HSE06 hybrid DFT run on CsLi(NH2)2 in #180 finished: calculated minimum direct band gap = 3.72 eV, calculated Eg (with SOC) = 3.67 eV
HSE06 hybrid DFT run on ZnHfF6 in #225 finished: calculated minimum direct band gap = 9.19 eV, calculated Eg (with SOC) = 8.57 eV, calculated SOC-corrected minimum direct gap = 9.18 eV
HSE06 hybrid DFT run on BeBrCl in Ima2 finished: calculated minimum direct band gap = 7.10 eV, calculated Eg (with SOC) = 7.02 eV
HSE06 hybrid DFT run on C6H7BrN2O3Pb in P21/c finished: calculated minimum direct band gap = 3.06 eV, calculated Eg (with SOC) = 3.01 eV, calculated SOC-corrected minimum direct gap = 3.01 eV
HSE06 hybrid DFT run on CaAg2PuCl8 in #10 finished: calculated minimum direct band gap = 1.16 eV
HSE06 hybrid DFT run on LiTl2AgS4 in #82 finished: calculated minimum direct band gap = 1.28 eV, calculated Eg (with SOC) = 1.29 eV, calculated SOC-corrected minimum direct gap = 1.29 eV
r²SCAN+U run on BaMgVF6 in #10 finished: calculated minimum direct band gap = 2.54 eV
HSE06 hybrid DFT run on BaSi2TeO8 in #12 finished: calculated minimum direct band gap = 4.65 eV, calculated Eg (with SOC) = 4.49 eV, calculated SOC-corrected minimum direct gap = 4.65 eV
HSE06 hybrid DFT run on K4AuBr2Cl in #10 finished: calculated minimum direct band gap = 3.82 eV, calculated Eg (with SOC) = 3.74 eV, calculated SOC-corrected minimum direct gap = 3.74 eV
HSE06 hybrid DFT run on Sr3MgNb2O9 in #164 finished: calculated minimum direct band gap = 4.50 eV, calculated Eg (with SOC) = 4.24 eV
HSE06 hybrid DFT run on CsYAs2S7 in #5 finished: calculated minimum direct band gap = 2.64 eV, calculated Eg (with SOC) = 2.64 eV
HSE06 hybrid DFT run on K3Cd2PuO6 in #12 finished: calculated minimum direct band gap = 2.97 eV